Q: What does r2SCAN meta-GGA give for FeNi3 [P63/mmc]?
A: The net magnetization is 1.41 T and the spin polarization at EF is -60 %.
In the lab, FeNi3 (Pm-3m) shows a saturation magnetisation of 1.265 T (300 K).

Q: What does r2SCAN meta-GGA give for NbMnB [No. 189]?
A: The volume-normalized absorption cross section of a small nanosphere in water (400–700 nm) is 6.8 μm²/μm³ and the volume-normalized absorption cross section of a small nanosphere in water (700–1350 nm) is 2.0 μm²/μm³.

Q: What does DFT (PBEsol) give for NiCo2 [Fd-3m] (remark: without LO-TO splitting)?
A: The highest Γ-point phonon frequency is 463 cm^-1.

Q: What does r2SCAN meta-GGA give for YAg6Si2 [No. 123] (remark: metallic, and in good metals electrons carry most of the heat)?
A: The bulk-to-shear modulus ratio is 2.91, the speed of sound (longitudinal) is 4.30 km/s, the speed of sound (transverse waves) is 2.09 km/s, the mean sound velocity vm is 2.35 km/s, the Debye temp. is 267 K and the κ_min is 0.69 W/m-K.

Q: What does HSE06 hybrid DFT give for the Cs2KRh(CN)6(010) surface [No. 14] (outermost layer N, subsurface CN and C, from the bulk band edges)?
A: The surface ionization energy is 8.71 eV.

Q: What does r2SCAN meta-GGA give for Ti3Ru4Ge [No. 47]?
A: The n(Ge 4p) per atom summed over filled states is 2.8 and the band center ε_4p − EF of occupied Ge states is -4.64 eV.

Q: What does HSE06 hybrid DFT give for Bi8Rh8O27 [No. 160]?
A: The calculated fundamental gap including spin–orbit effects is 0.00 eV.

Q: What does GAM give for InGaBP3 [No. 186]?
A: The cell volume per atom is 19.3 Å³/atom.

Q: What does r2SCAN meta-GGA give for Ba2SrF6 [No. 71] (at 300 K)?
A: The ω at 50% κph accumulation (100 nm grains) is 63 cm^-1 and the ω at 90% κph accumulation (100 nm grains) is 169 cm^-1.

Task: estimate the r2SCAN meta-GGA result for palladium (Pd) [No. 225].
Answer: αV/3 at 300 K 12.0 ppm/K, mean coefficient of linear thermal expansion from 300 to 1000 K 12.3 ppm/K, direction-averaged linear thermal expansivity at 300 K from a full quasi-harmonic calculation 13.1 ppm/K, Grüneisen parameter γ at 300 K 2.33, thermal pressure coefficient at 300 K 6.4 MPa/K and ΔVZP/V_static 0.39 % of volume
As measured, Pd (Fm-3m) has a linear thermal expansion coefficient of 11.6 10⁻⁶/K (fcc, 293 to 373 K) and a Grüneisen parameter of 2.23 (fcc, 298 K, from expansion, compressibility and heat capacity).

Task: estimate the r2SCAN meta-GGA result for HfIn3 [No. 139].
Answer: Im ε_inter at ħω = 0.5 eV 17, Im ε_inter at ħω = 0.75 eV 15, Im ε_inter at ħω = 1 eV 13, Im ε_inter at ħω = 1.25 eV 18, Im ε_inter at ħω = 1.5 eV 24 and Im ε_inter at ħω = 2 eV 43

Task: estimate the HSE06 hybrid DFT result for AlIn3AsBi3 [Pmm2].
Answer: calculated energy gap 0.00 eV

Task: estimate the r2SCAN+rVV10 result for cubic KF(100) on tetragonal CuGaS2(101).
Answer: separation work 0.350 J/m², closest atomic contact across the interface 1.87 angstrom and interface dipole -1.58 eV

Q: What does r2SCAN meta-GGA give for SrRh4As12 [No. 204]?
A: The cell volume per atom is 18.7 Å³/atom.

Task: estimate the r2SCAN meta-GGA result for Zr5Pb3Sb [P63/mcm].
Answer: D(EF) 0.41 per eV per atom

Q: What does r2SCAN meta-GGA give for PtInF6 [No. 2]?
A: The electronic density of states near the Fermi level (within about 0.4 eV) is 0.327 states/eV per atom.